Ba2SnAs2 [P4/mbm] by r2SCAN+rVV10 => mean Bader basin volume (Ba) 27.6 Å³, mean Bader basin volume (Sn) 36.6 Å³, mean Bader basin volume (As) 30.5 Å³
Zr2RhIr3Si4 [P-4m2] by DFT (r2SCAN) => mean Bader basin volume (Zr) 14.2 Å³, mean Bader basin volume (Rh) 18.0 Å³, mean Bader basin volume (Ir) 24.4 Å³, mean Bader basin volume (Si) 9.3 Å³